{"compound": "BaSb2Se4", "space_group": "P21/c", "method": "diffusion Monte Carlo on cohesion (with LDA's fixed nodes, against r2SCAN)", "cohesive energy correction ΔE_coh from diffusion quantum Monte Carlo [eV/atom]": -0.01}